{"compound": "δ-Gd2Si2O7", "space_group": "Pnma", "method": "r²SCAN+U ΔSCF, scaled to measurement", "estimated E_abs (Ce³⁺, lowest 4f→5d) [eV]": 3.75}
{"compound": "LiBaAl3N4", "space_group": "I4/m", "method": "r²SCAN+U ΔSCF, scaled to measurement", "estimated E_abs (Ce³⁺, lowest 4f→5d) [eV]": 1.96}